Nb2Fe3Sn (P63/mmc)
functional: r²SCAN
Sn 5p orbital occupancy per atom: 3.2
centre of gravity of the occupied Sn 5p states with respect to the Fermi energy: -3.81 eV

K3Sr2PaO6 (C2/m)
functional: r²SCAN
O 2p orbital occupancy per atom: 5.0
band center ε_2p − E_VBM of occupied O states: -1.07 eV

C21H16N2O (Cc)
functional: r2SCAN+rVV10
N 2p orbital occupancy per atom: 3.6
band center ε_2p − E_VBM of occupied N states: -6.39 eV

CoInTiS3 (P21/m)
functional: r²SCAN
Co 3d orbital occupancy per atom: 7.6
band center ε_3d − E_VBM of occupied Co states: -2.43 eV
In 5s orbital occupancy per atom: 1.7
band center ε_5s − E_VBM of occupied In states: -3.38 eV
In 5p orbital occupancy per atom: 1.1
Ti 3d orbital occupancy per atom: 2.7